Calculated properties

| Formula | Space group | System | Method | Remark | Electron effective mass [m_0] |
|---|---|---|---|---|---|
| CdIn₂GeAs₄ | I4̄2m | - | r2SCAN+rVV10 | - | 0.02 |
| Mg₃PN | Pm3̄m | - | r2SCAN | - | 0.35 |
| Ba₂TeI₂ | P3̄m1 | - | r2SCAN+rVV10 | - | 0.53 |
| Li₄Sc₃NpSe₈ | R3̄m | - | r2SCAN | - | 0.66 |
| BaSr₃O₃ | R3m | - | TM | - | 0.33 |
| InGa₂Al₃As₆ | P3m1 | uniaxial [112̄0] strain of -1.6% | AK13 | - | 0.20 |
| LiSrInO₃ | P2₁/m | - | r2SCAN | - | 0.38 |
| KPb₂LaBr₈ | P2/m | - | r2SCAN+rVV10 | - | 0.81 |
| PbCu3V2O8Cl2 | Ibam | - | r2SCAN | - | 5.40 |
| Ca₂TiO₄ | I4/mmm | - | PBEsol | doubtful | 0.57 |
| K2BiIO6 | Fm-3m | - | r2SCAN | - | 0.31 |
| C18H12N4 | P-1 | at 1.5 GPa | PBEsol+D3 | - | 0.87 |